Calculated properties

r²SCAN+rVV10 gives monoclinic C12H8Cl2CuN4 (P2_1/c, No. 14) an energy separation to the next valence band of the same spin of 0.00 eV.